Simulation summary

Within DFT-r2SCAN, PbAl3(BO3)4 [R32] is found to have a conventional cell volume (hexagonal axes, Z = 3) of 549.0 Å³.

Within DFT-HSE06, Ta6WIr5 [Cmmm] is found to have a conventional cell volume of 385.7 Å³ and a number of atoms in the cell of 24.

Within SCAN, Zn4Si2O7(OH)2·H2O [Imm2] is found to have a conventional cell volume of 456.0 Å³, a number of atoms in the cell of 40 and a volume per atom of 11.40 Å³.

SiGeAs2O [P2_1] was studied in MACE-MPA-0 (machine-learned potential), where its conventional cell volume (10 atoms) equals 218.0 Å³.

Within DFT-r2SCAN, SrAl12 [I4/mmm] is found to have a conventional cell volume (26 atoms) of 470.3 Å³ and a volume per atom of 18.09 Å³.

Within DFT-r2SCAN, ZrTi2Ga [Cmcm] is found to have a conventional cell volume (16 atoms) of 294.2 Å³.

Within DFT-PBEsol, Li8ICl7 [Fm-3m] is found to have a conventional cell volume of 1129 Å³ and a number of formula units Z of 4.

Ti2V2N [P4/mmm] was studied in MS-PBEl, where its conventional cell volume equals 66.44 Å³ and its number of formula units Z equals 1.